r2SCAN gives tetragonal LuCu2InTe4 in I-4 a net moment per formula unit of 0.00 μB. HSE06 predicts that Heusler MnCo2Sb in Fm-3m has a net moment per formula unit of 6.06 μB. rVV10 predicts that monoclinic ZrV2S5Se in Cm (remark: another spin order may be lower) has a net moment per formula unit of 2.09 μB. r2SCAN predicts that orthorhombic K2Cu3F11 in Immm has a net moment per formula unit of 0.00 μB. r2SCAN+rVV10 predicts that orthorhombic Li2YCuI6 in Pmn21 has a net moment per formula unit of 0.00 μB. r2SCAN predicts that LiV2O4 in Fd-3m has a net moment per formula unit of 3.00 μB. r2SCAN gives tetragonal Mn5Co3 in P4/mmm a net moment per formula unit of 13.41 μB. r2SCAN+U gives monoclinic MnScO3 in P21/c (remark: the magnetic order is undecided) a net moment per formula unit of 4.0 μB. rev-vdW-DF2 gives rhombohedral InC3Te in R-3m a net moment per formula unit of 0.00 μB. r2SCAN+U+rVV10 gives orthorhombic Li7V2O2Br9 in Immm a net moment per formula unit of 0.00 μB. r2SCAN predicts that tetragonal CaP2 in I4122 has a net moment per formula unit of 0.00 μB. r2SCAN predicts that orthorhombic Rh16W7O42(SO6) in Fmmm has a net moment per formula unit of 0.00 μB. r2SCAN predicts that hexagonal Pa2NiAsP in P63/mmc has a net moment per formula unit of 0.00 μB. r2SCAN gives tetragonal Pt2NiIn in P4/mmm a net moment per formula unit of 0.82 μB. LDA predicts that orthorhombic FeAl in Imma (remark: other calculations of this phase find no net moment) has a net moment per formula unit of 1.99 μB. HSE06 predicts that FeCo2Pd in P3m1 (remark: another spin order may be lower) has a net moment per formula unit of 7.61 μB. r2SCAN gives orthorhombic K2Ni3Te4 in Fmmm a net moment per formula unit of 0.00 μB. r2SCAN predicts that Sr2Pt3O8 in C2/m has a net moment per formula unit of 0.00 μB. HSE06 predicts that orthorhombic CuCrO4 in Cmcm has a net moment per formula unit of 0.00 μB. r2SCAN+U predicts that monoclinic Li2AlCrO4 in P2/m has a net moment per formula unit of 0.00 μB. r2SCAN+D4 predicts that Li2ZrF6 in P-31m has a net moment per formula unit of 0.00 μB. revPBE+D3 gives orthorhombic Ba4Ru3O10 in Cmce (remark: in its own antiferromagnetic order) a net moment per formula unit of 0.00 μB. HSE06 predicts that cubic Mg3VO4 in Pm-3m has a net moment per formula unit of 0.00 μB. PBEsol gives MgHfZn2 in Pmmn a net moment per formula unit of 0.00 μB.